First-principles data

V2Fe3Zn in P4/mmm by r2SCAN => volume of the conventional unit cell (6 atoms) 74.76 Å³
Mg30Zn8ZrO40 in P3 by r2SCAN => volume of the conventional unit cell (Z = 1) 756.8 Å³
rhombohedral ScGaZnO4 in No. 160 by PET-MAD-S 1.6 (machine-learned potential) => conventional cell volume (hexagonal axes, Z = 3) 236.6 Å³
trigonal In2SnSTe2 in No. 156 by AM05 => cell volume V (Z = 1) 165.9 Å³
wurtzite cadmium oxide in No. 186 by LDA => cell volume V (4 atoms) 63.28 Å³
monoclinic rubidium tantalate in No. 12 by r2SCAN => cell volume V (40 atoms) 666.4 Å³, volume per atom 16.66 Å³
MgTiNi2Bi2 in I-42d by r2SCAN => cell volume 455.3 Å³, number of formula units Z 4
hexagonal ScRh6P4 in No. 174 by r2SCAN => unit cell volume (Z = 1) 154.0 Å³